First-principles data

PBE gives Ga1 N1 Sc3 (Pm-3m, cubic) a cell volume (Z = 1) of 84.30 Å³.
PBEsol predicts that HfTaPdSi2 (Cm) has a conventional cell volume (10 atoms) of 155.0 Å³ and a volume per atom of 15.50 Å³.
LDA gives Hf3Ti3CoSb2 (P-62m) a unit-cell volume (9 atoms) of 162.5 Å³.
r²SCAN gives Ag1 Cu1 Ga1 In1 Te4 (I-4, tetragonal) a cell volume V of 488.0 Å³, a number of formula units Z of 2 and a volume per atom of 30.50 Å³.
HSE06 gives Al2Se3 (Imm2) a cell volume V (10 atoms) of 254.0 Å³.
PBE gives Ga2 In2 P1 Sb3 (R3m, rhombohedral) a volume of the unit cell (hexagonal axes) of 747.9 Å³ and a number of atoms in the cell of 24.
AM05 predicts that B2 Ni1 O6 Si1 (R-3, rhombohedral) has a unit cell volume (hexagonal axes) of 240.7 Å³ and a number of formula units Z of 3.
PBEsol gives Cs1 Rb1 S3 (Cmc2<sub>1</sub>, orthorhombic) a volume of the unit cell of 619.4 Å³, a number of atoms in the cell of 20 and a volume per atom of 30.97 Å³.